First-principles data

Compound & Space group & Case & Theory & Excess volume of the cell with one added Ag atom over the pristine cell [Å3] & Change in total magnetic moment of the cell on adding one Ag atom [μ_B] \\
\hline
Mg$_{30}$SnSe$_{32}$ & #221 & Ag interstitial (Ag$_\text{i}$) & r²SCAN+rVV10 & 5.9 & 0.95 \\